DFT results

## CaCdPH (space group P6_3mc)
r2SCAN meta-GGA results
distance to the next valence band: 0.18 eV

## Na3Sr3Bi2Sb (sodium strontium bismuth antimonide) (space group P-62m)
r²SCAN+rVV10 results
distance to the next valence band: 0.07 eV

## RbLi2YBr6 (rubidium lithium yttrium bromide) (space group R3)
r²SCAN+rVV10 results
distance to the next valence band: 0.00 eV

## Ba2Ca2P2S (space group I4/mmm)
r²SCAN+rVV10 results
distance to the next valence band: 0.00 eV

## C12H9N3O2S (space group P-1)
r²SCAN+rVV10 results
distance to the next valence band: 0.17 eV

## Ba2SrTe3 (barium strontium telluride) (space group Immm)
r²SCAN+rVV10 results
distance to the next valence band: 0.00 eV

## AgBiZrS4 (space group Imma)
r2SCAN meta-GGA results
distance to the next valence band: 0.05 eV

## Tl3Bi2Cl9 (thallium bismuth chloride) (space group P321)
r²SCAN+rVV10 results
distance to the next valence band: 0.77 eV

## GaTeS3 (space group P2_1/c)
r²SCAN+rVV10 results
distance to the next valence band: 0.00 eV

## BaHf(BO3)2 (space group R-3c)
r2SCAN meta-GGA results
distance to the next valence band: 0.00 eV

## Ca2HfTiO6 (space group P21/c)
r2SCAN meta-GGA results
distance to the next valence band: 0.00 eV

## C8H15N5O8 (space group P-1)
r²SCAN+rVV10 results
distance to the next valence band: 0.00 eV

## Cs2NaTiOF5 (space group I4mm)
r2SCAN meta-GGA results
distance to the next valence band: 0.00 eV

## Y3Ga3Al2O12 (space group Ia-3d)
r2SCAN meta-GGA results
distance to the next valence band: 0.00 eV

## NaCaBi intermetallic (space group P-62m)
r²SCAN+rVV10 results
distance to the next valence band: 0.16 eV

## NaGeS2 (space group P2/m)
r2SCAN meta-GGA results
distance to the next valence band: 0.02 eV

## Cs8Sb2Te (space group Immm)
r²SCAN+rVV10 results
distance to the next valence band: 0.01 eV

## YSc3O6 (yttrium scandium oxide) (space group P2_1/m)
r2SCAN meta-GGA results
distance to the next valence band: 0.33 eV

## BiMgS2Br (space group C2/m)
r2SCAN meta-GGA results
distance to the next valence band: 0.05 eV

## Na2MgZr2Se6 (sodium magnesium zirconium selenide) (space group C2/m)
r²SCAN+rVV10 results
distance to the next valence band: 0.00 eV

## NaSr2LaS4 (sodium strontium lanthanum sulfide) (space group P2/m)
r²SCAN+rVV10 results
distance to the next valence band: 0.00 eV

## MgP (magnesium phosphide) (space group P4_2/mnm)
r2SCAN meta-GGA results
distance to the next valence band: 0.00 eV

## C26H34I2N6Ni (space group P-1)
r²SCAN+rVV10 results
distance to the next valence band: 0.01 eV

## B6Sb (space group R-3m)
r2SCAN meta-GGA results
distance to the next valence band: 0.00 eV

## Rb3La3ZrSe8 (rubidium lanthanum zirconium selenide) (space group R-3m)
r²SCAN+rVV10 results
distance to the next valence band: 0.00 eV

## PbBiVO5 (lead bismuth vanadium oxide) (space group C2/m)
r2SCAN meta-GGA results
distance to the next valence band: 0.25 eV

## LaCuSe2 (lanthanum copper selenide) (space group P3m1)
r²SCAN+rVV10 results
distance to the next valence band: 0.00 eV

## NiInPaS3 (nickel indium protactinium sulfide) (space group Cmcm)
r2SCAN meta-GGA results
distance to the next valence band: 0.00 eV

## RbK3Na2Bi2 intermetallic (space group P3m1)
r²SCAN+rVV10 results
distance to the next valence band: 0.00 eV

## Ga5I4Br (space group I4)
r²SCAN+rVV10 results
distance to the next valence band: 0.50 eV

## BaAu2GeTe2Se2 (space group C2)
r²SCAN+rVV10 results
distance to the next valence band: 0.84 eV

## ScMoO4Cl (space group C2/m)
r2SCAN meta-GGA results
distance to the next valence band: 0.00 eV